DFT results

vdW-DF2 predicts that Ga2SeS (space group P3m1) has a calculated band gap of 0.4 eV.